We ran PBEsol on Lu2Si2Se7 [C2/m] and found that its cell volume is 588.0 Å³ and its number of atoms in the cell is 22.
When Cu₄PdAg₃Hf₄ [Pmm2] is calculated with PBEsol, the cell volume (Z = 1) is 193.8 Å³.
When Y₂Se₃ [P-3m1] is calculated with LDA+SOC, the cell volume (Z = 1) is 125.2 Å³.
We ran MEAM (force field) on Co₂Fe₂Mn [Fmm2] and found that its cell volume is 230.7 Å³ and its number of atoms in the cell is 20.
When Cd₂BaCTe [P3m1] is calculated with PBE, the cell volume is 132.3 Å³ and the number of atoms in the cell is 5.
We ran PBEsol on Zn₂Mg₄S₄TeSe [Cm] and found that its cell volume is 562.4 Å³ and its number of atoms in the cell is 24.
We ran r2SCAN on cristobalite-like BPO₄ and found that its cell volume (Z = 2) is 126.1 Å³.
When Al₃Pd₂RhZr₃ [P-62m] is calculated with optB88-vdW, the cell volume is 159.1 Å³ and the number of formula units Z is 1.
We ran r2SCAN+rVV10 on LuPtN [F-43m] and found that its cell volume (12 atoms) is 177.7 Å³ and its volume per atom is 14.81 Å³.
When AlGa₂PBi₂ [I-4m2] is calculated with r2SCAN, the cell volume is 332.9 Å³ and the number of atoms in the cell is 12.
We ran PET-OMat-S (machine-learned potential) on Mg₂CaS₃ [Immm] and found that its cell volume is 236.7 Å³ and its number of formula units Z is 2.
When Ca₂CN₂F₂ [P-3m1] is calculated with r2SCAN, the cell volume (Z = 1) is 98.84 Å³.
We ran r2SCAN on NaHgSe [C2/m] and found that its cell volume (Z = 4) is 343.5 Å³.
We ran PBEsol on YPt5 [P6/mmm] and found that its cell volume (Z = 1) is 106.4 Å³ and its volume per atom is 17.73 Å³.
When PtPdTaTi [P4mm] is calculated with r2SCAN, the cell volume (4 atoms) is 64.36 Å³.
When ScLuO₃ [P6₃cm] is calculated with r2SCAN, the cell volume (30 atoms) is 387.3 Å³.